Calculated properties

Q: What does r2SCAN+rVV10 and r2SCAN give for IrInSe₃ (R3̄, no. 148)?
A: The position of the strongest infrared absorption band is 223 1/cm, the intensity of the strongest infrared line is 111 km/mol, the total integrated IR intensity is 702 km/mol and the ωLO,max is 232 1/cm.

Q: What does r²SCAN give for half-Heusler BiNiDy?
A: The position of the strongest infrared absorption band is 166 1/cm, the intensity of the strongest infrared line is 292 km/mol, the total integrated IR intensity is 304 km/mol and the ωLO,max is 177 1/cm.

Q: What does r2SCAN+rVV10 and r2SCAN give for C₆H₆NO₆PZn (P2₁/m, no. 11)?
A: The position of the strongest infrared absorption band is 2589 1/cm, the intensity of the strongest infrared line is 4536 km/mol, the total integrated IR intensity is 12606 km/mol and the ωLO,max is 3566 1/cm.

Task: estimate the r2SCAN+rVV10 and r2SCAN result for InYBa₂S₅ (Cmc2₁, no. 36).
Answer: position of the strongest infrared absorption band 180 1/cm, intensity of the strongest infrared line 686 km/mol, total integrated IR intensity 3538 km/mol and ωLO,max 359 1/cm

Task: estimate the r²SCAN result for NiSrN₃ (C2/m, no. 12).
Answer: position of the strongest infrared absorption band 1902 1/cm, intensity of the strongest infrared line 6242 km/mol, total integrated IR intensity 7433 km/mol and ωLO,max 1995 1/cm

Task: estimate the r²SCAN result for BaVN2 (Cmce).
Answer: position of the strongest infrared absorption band 712 1/cm, intensity of the strongest infrared line 1762 km/mol, total integrated IR intensity 3440 km/mol and ωLO,max 840 1/cm

Q: What does r²SCAN give for Ba2RuO5 (I4mm)?
A: The position of the strongest infrared absorption band is 648 1/cm, the intensity of the strongest infrared line is 1332 km/mol, the total integrated IR intensity is 2785 km/mol and the ωLO,max is 941 1/cm.

Q: What does r2SCAN+rVV10 and r2SCAN give for YInTeS (R3m)?
A: The position of the strongest infrared absorption band is 231 1/cm, the intensity of the strongest infrared line is 1006 km/mol, the total integrated IR intensity is 1971 km/mol and the ωLO,max is 283 1/cm.